{"formula": "Sc2Ge", "sg": "#194", "xc": "HSE12+SOC", "mean density of states in a window of roughly ±0.2 eV centred on E_F [states/eV per atom]": 0.868}
{"formula": "MgCrF5", "sg": "#71", "xc": "r²SCAN+U", "modulus of the chromium nuclear quadrupole coupling e²Qq/h [MHz]": 3.03, "max. NQR freq. (Cr) [MHz]": 1.57}
{"formula": "Fr2Ga2P2O", "sg": "#12", "xc": "PET-MAD-S 1.6 (machine-learned potential)", "lowest optical phonon frequency at Γ (imaginary shown as negative) [cm^-1]": 40.40}
{"formula": "TaAlB4", "sg": "#71", "xc": "r2SCAN", "small-sphere absorption in water over the 400–700 nm range [μm²/μm³]": 15, "small-sphere absorption in water over the 700–1350 nm range [μm²/μm³]": 6.0}
{"formula": "ZrPd2Au", "sg": "#139", "case": "at 20 GPa", "xc": "HSE06", "lowest optical phonon frequency at Γ (imaginary shown as negative) [cm^-1]": 147.8}
{"formula": "CsNaTe", "sg": "#129", "case": "Sb-on-Te substitution, in the growth that favours it most", "xc": "r²SCAN+rVV10 with HSE06 band edges", "E_f(q = +2, E_F = E_VBM) [eV]": 0.36, "E_f(q = +1, E_F = E_VBM) [eV]": 0.19, "E_f(q = 0, E_F = E_VBM) [eV]": 0.66, "E_f(q = -1, E_F = E_VBM) [eV]": 2.12}
{"formula": "C16H28N10NiO10", "sg": "#2", "xc": "r²SCAN+rVV10", "spin splitting between the valence band edges [eV]": 0.11, "opposite-spin CBM relative to the overall CBM [eV]": 0.07}
{"formula": "YSc2Au6", "sg": "#71", "xc": "Meep, on r²SCAN", "extinction ratio of the wire grid at 248 nm [dB]": 34.8, "wire-grid polarizer transmittance at 248 nm [%]": 44}